{"compound": "Cu3Ag3P2S8", "space_group": "P1", "system": "(010) surface plane, terminated by 2 S, with AgCu beneath, from the bulk band edges", "method": "DFT-r2SCAN", "E_vac − E_CBM [eV]": 3.82}
{"compound": "laurionite (lead hydroxide chloride)", "system": "(001) surface plane, Cl-terminated, with H beneath, from the bulk band edges", "method": "DFT-HSE06", "E_vac − E_CBM [eV]": 2.38}
{"compound": "Ag2InBSe4", "space_group": "I-4", "system": "(110) surface, ending in Se over AgIn, from the bulk band edges", "method": "DFT-HSE06", "E_vac − E_CBM [eV]": 4.37}
{"compound": "Cu2MgSiS4", "space_group": "I-42m", "system": "(100) surface plane, 8.1 Å thick", "method": "DFT-r2SCAN", "E_vac − E_CBM [eV]": 4.55}
{"compound": "Cu2ThBa2Se5", "space_group": "C2/m", "system": "(010) surface plane, 8.4 Å thick", "method": "MS-B86bl", "E_vac − E_CBM [eV]": 2.71}
{"compound": "In2AlAs3", "space_group": "I-4m2", "system": "(116) surface, ending in In2AlAs3 over In2AlAs3, from the bulk band edges", "method": "DFT-HSE06", "E_vac − E_CBM [eV]": 4.20}
{"compound": "BiInS3", "space_group": "Pnma", "system": "(001) surface, ending in S over Bi, from the bulk band edges", "method": "DFT-HSE06", "E_vac − E_CBM [eV]": 4.28}
{"compound": "Ag2CdSnSeS3", "space_group": "Cm", "system": "(11-2) surface, ending in Se over Sn, from the bulk band edges", "method": "DFT-HSE06", "E_vac − E_CBM [eV]": 4.85}
{"compound": "In2GeS4", "space_group": "Pnma", "system": "(301) surface plane, terminated by 2 S, with 2 S and In beneath, from the bulk band edges", "method": "DFT-r2SCAN", "E_vac − E_CBM [eV]": 5.06}
{"compound": "HgCd4S3Se2", "space_group": "Imm2", "system": "(100) surface plane, 8.4 Å thick", "method": "DFT-PBEsol", "E_vac − E_CBM [eV]": 4.49}
{"compound": "CdSb2", "space_group": "Pna21", "system": "(110) surface plane, Cd-terminated, with CdSb2 beneath, from the bulk band edges", "method": "DFT-HSE06", "E_vac − E_CBM [eV]": 3.50}
{"compound": "Na2KP3O9", "space_group": "P-1", "system": "(010) surface plane, terminated by half a layer of O, with K, half a layer of O and P beneath, from the bulk band edges", "method": "DFT-HSE06", "E_vac − E_CBM [eV]": 1.20}
{"compound": "Mo3KCsO10", "space_group": "P-1", "system": "(010) surface plane, K-terminated, with O beneath, from the bulk band edges", "method": "DFT-r2SCAN", "E_vac − E_CBM [eV]": 2.73}
{"compound": "V3Mg2O8", "space_group": "C2/m", "system": "(110) surface plane, O-terminated, with O and MgV beneath, from the bulk band edges", "method": "DFT-HSE06", "E_vac − E_CBM [eV]": 4.66}
{"compound": "HfS3", "space_group": "Cmcm", "system": "(170) surface, ending in S over S, Hf, S, S, S, S, Hf, S and Hf, from the bulk band edges", "method": "r2SCAN+rVV10", "E_vac − E_CBM [eV]": 4.72}
{"compound": "GaAg2BS4", "space_group": "I-4", "system": "(102) surface plane, terminated by 2 S, with Ag2GaBS beneath, from the bulk band edges", "method": "DFT-r2SCAN", "E_vac − E_CBM [eV]": 3.85}
{"compound": "MgK2GeSe4", "system": "slab cut parallel to the (100) plane, around 12 Å in thickness, indices relative to the ordered structure's axes, outermost Se exchanged for S", "method": "DFT-r2SCAN", "E_vac − E_CBM [eV]": 3.30}
{"compound": "Al2SbAs", "space_group": "I-42d", "system": "(101) surface, ending in half a plane of Al over As, from the bulk band edges", "method": "DFT-HSE06", "E_vac − E_CBM [eV]": 4.21}
{"compound": "AlCuGeS4", "space_group": "I-4", "system": "(001) surface plane, terminated by half a layer of Ge, with 2 S beneath, from the bulk band edges", "method": "DFT-HSE06", "E_vac − E_CBM [eV]": 3.26}
{"compound": "InLa3O6", "space_group": "Cmc21", "system": "(010) surface plane, terminated by 2 O, with O and In beneath, from the bulk band edges", "method": "DFT-r2SCAN", "E_vac − E_CBM [eV]": 2.95}
{"compound": "ZrNb3P6O24", "space_group": "R3", "system": "(10-14) surface plane, O-terminated, with 3 O beneath, from the bulk band edges", "method": "DFT-HSE06", "E_vac − E_CBM [eV]": 6.15}
{"compound": "V4MgO8", "space_group": "C2", "system": "(001) surface plane, V2O2-terminated, with O beneath, from the bulk band edges", "method": "DFT-HSE06", "E_vac − E_CBM [eV]": 3.24}
{"compound": "VCu3Te3Se", "space_group": "R3m", "system": "(0001) surface plane, terminated by 3 Cu, with Se beneath, from the bulk band edges", "method": "DFT-HSE06", "E_vac − E_CBM [eV]": 4.96}
{"compound": "TlCaSCl", "system": "two-dimensional structure, parallel-stacked bilayer, Tl on top of S", "method": "r2SCAN+rVV10", "remark": "doubtful", "E_vac − E_CBM [eV]": 6.03}